Calculated properties

Calculations on LiNd3CuHf(SO4)4(TeO3)4 (space group P1) with r2SCAN+U yield a cell volume V of 574.6 Å³ and a number of formula units Z of 1.